Computed values

Pb2O(SO4) (C2/m), electrons | HSE06 + SOC | 300 K Seebeck coefficient when doped to 1e+18 carriers per cubic centimeter: -456 μV/K | 300 K Seebeck coefficient when doped to 1e+19 carriers per cubic centimeter: -262 μV/K | 300 K Seebeck coefficient when doped to 1e+20 carriers per cubic centimeter: -101 μV/K | 300 K Seebeck coefficient when doped to 1e+21 carriers per cubic centimeter: -23 μV/K
zinc hexafluorotitanate (R-3), electron carriers | r2SCAN + SOC (remark: The electrons are so heavy that they may hop rather than move in bands, which the calculation assumes) | 300 K Seebeck coefficient when doped to 1e+18 carriers per cubic centimeter: -862 μV/K | 300 K Seebeck coefficient when doped to 1e+19 carriers per cubic centimeter: -663 μV/K | 300 K Seebeck coefficient when doped to 1e+20 carriers per cubic centimeter: -465 μV/K | 300 K Seebeck coefficient when doped to 1e+21 carriers per cubic centimeter: -266 μV/K
CrMg3N4 (Pmn2_1), holes in the valence band | r2SCAN + SOC | 300 K Seebeck coefficient when doped to 1e+18 carriers per cubic centimeter: 656 μV/K | 300 K Seebeck coefficient when doped to 1e+19 carriers per cubic centimeter: 459 μV/K | 300 K Seebeck coefficient when doped to 1e+20 carriers per cubic centimeter: 269 μV/K | 300 K Seebeck coefficient when doped to 1e+21 carriers per cubic centimeter: 116 μV/K
SnAlAgS4 (Imma), holes in the valence band | HSE06 + SOC | 300 K Seebeck coefficient when doped to 1e+18 carriers per cubic centimeter: 677 μV/K | 300 K Seebeck coefficient when doped to 1e+19 carriers per cubic centimeter: 479 μV/K | 300 K Seebeck coefficient when doped to 1e+20 carriers per cubic centimeter: 284 μV/K | 300 K Seebeck coefficient when doped to 1e+21 carriers per cubic centimeter: 105 μV/K
Sc2Sr2O5 (P4/mmm), electron carriers | r2SCAN + SOC | 300 K Seebeck coefficient when doped to 1e+18 carriers per cubic centimeter: -461 μV/K | 300 K Seebeck coefficient when doped to 1e+19 carriers per cubic centimeter: -267 μV/K | 300 K Seebeck coefficient when doped to 1e+20 carriers per cubic centimeter: -101 μV/K | 300 K Seebeck coefficient when doped to 1e+21 carriers per cubic centimeter: -24 μV/K
Sc5YN6 (C2/m), electron carriers | r2SCAN + SOC (remark: The undoped crystal's own electrons and holes change the coefficient by 10 μV/K or more up to 10¹⁹ per cm³ at 600 K and up to 10¹⁹ at 900 K, and the second set's often at heavier doping and lower temperature too. Those values hang on the gap, and on giving electrons and holes the same relaxation time. r2SCAN usually makes a gap too narrow. HSE06 gives these bands a gap of 0.94 eV) | 300 K Seebeck coefficient when doped to 1e+18 carriers per cubic centimeter: -450 μV/K | 300 K Seebeck coefficient when doped to 1e+19 carriers per cubic centimeter: -257 μV/K | 300 K Seebeck coefficient when doped to 1e+20 carriers per cubic centimeter: -96 μV/K | 300 K Seebeck coefficient when doped to 1e+21 carriers per cubic centimeter: -23 μV/K
Sc2Ba3O5Se (P4/mmm), holes in the valence band | r2SCAN + SOC | 300 K Seebeck coefficient when doped to 1e+18 carriers per cubic centimeter: 531 μV/K | 300 K Seebeck coefficient when doped to 1e+19 carriers per cubic centimeter: 333 μV/K | 300 K Seebeck coefficient when doped to 1e+20 carriers per cubic centimeter: 145 μV/K | 300 K Seebeck coefficient when doped to 1e+21 carriers per cubic centimeter: 57 μV/K
CaSO4 (P6222), holes | r2SCAN + SOC | 300 K Seebeck coefficient when doped to 1e+18 carriers per cubic centimeter: 670 μV/K | 300 K Seebeck coefficient when doped to 1e+19 carriers per cubic centimeter: 472 μV/K | 300 K Seebeck coefficient when doped to 1e+20 carriers per cubic centimeter: 278 μV/K | 300 K Seebeck coefficient when doped to 1e+21 carriers per cubic centimeter: 112 μV/K
Cd4OS3 (Pmn21), holes | HSE06 + SOC | 300 K Seebeck coefficient when doped to 1e+18 carriers per cubic centimeter: 537 μV/K | 300 K Seebeck coefficient when doped to 1e+19 carriers per cubic centimeter: 343 μV/K | 300 K Seebeck coefficient when doped to 1e+20 carriers per cubic centimeter: 179 μV/K | 300 K Seebeck coefficient when doped to 1e+21 carriers per cubic centimeter: 81 μV/K
Bi14O36Se5 (C2), electron carriers | HSE | 300 K Seebeck coefficient when doped to 1e+18 carriers per cubic centimeter: -484 μV/K | 300 K Seebeck coefficient when doped to 1e+19 carriers per cubic centimeter: -288 μV/K | 300 K Seebeck coefficient when doped to 1e+20 carriers per cubic centimeter: -113 μV/K | 300 K Seebeck coefficient when doped to 1e+21 carriers per cubic centimeter: -14 μV/K
Y3LaO6 (Ia-3), electron carriers | r2SCAN + SOC | 300 K Seebeck coefficient when doped to 1e+18 carriers per cubic centimeter: -425 μV/K | 300 K Seebeck coefficient when doped to 1e+19 carriers per cubic centimeter: -236 μV/K | 300 K Seebeck coefficient when doped to 1e+20 carriers per cubic centimeter: -109 μV/K | 300 K Seebeck coefficient when doped to 1e+21 carriers per cubic centimeter: -57 μV/K
In5AgSe8 (P-42m), holes in the valence band | r2SCAN + SOC (remark: The undoped crystal's own electrons and holes change the coefficient by 10 μV/K or more up to 10¹⁸ per cm³ at 600 K and up to 10¹⁹ at 900 K, and the second set's often at heavier doping and lower temperature too. Those values, of which some even have their sign reversed, hang on the gap, and on giving electrons and holes the same relaxation time. r2SCAN usually makes a gap too narrow. HSE06 gives these bands a gap of 1.18 eV) | 300 K Seebeck coefficient when doped to 1e+18 carriers per cubic centimeter: 686 μV/K | 300 K Seebeck coefficient when doped to 1e+19 carriers per cubic centimeter: 487 μV/K | 300 K Seebeck coefficient when doped to 1e+20 carriers per cubic centimeter: 289 μV/K | 300 K Seebeck coefficient when doped to 1e+21 carriers per cubic centimeter: 98 μV/K